Simulation summary

crystal, space group, theory, result
infinite-layer CaCuO2, -, GGA-PBE, volume of the unit cell 48.15 Å³; number of formula units Z 1; volume per atom 12.04 Å³
MgCdZnSe3, R3m, HSEsol, volume of the unit cell (hexagonal axes) 456.2 Å³; number of atoms in the cell 18